First-principles data

## LuPdCuSn [No. 216]
PBEsol results
cell volume: 280.5 Å³
number of atoms in the cell: 16

## Rh2Pt [No. 71]
HISS results
cell volume: 83.44 Å³
number of formula units Z: 2

## CaMg3Au2 [No. 26]
r²SCAN results
conventional cell volume (12 atoms): 259.4 Å³

## Ba2LaRuO6 [No. 148]
LDA results
remark: not the ground state
unit cell volume (hexagonal axes, Z = 3): 447.8 Å³

## trigonal selenium [No. 154]
PBE+D3(BJ) results
unit-cell volume (3 atoms): 73.34 Å³

## strontium hafnate (SrHfO3) [No. 62]
PBE+D3 results
volume of the conventional unit cell (Z = 4): 274.2 Å³
volume per atom: 13.71 Å³

## RhCo2Pt2 [No. 12]
PBEsol results
cell volume V: 130.9 Å³
number of atoms in the cell: 10

## MgPdPtGe2 [No. 119]
HSE06 results
volume of the unit cell: 180.3 Å³
number of formula units Z: 2
volume per atom: 18.03 Å³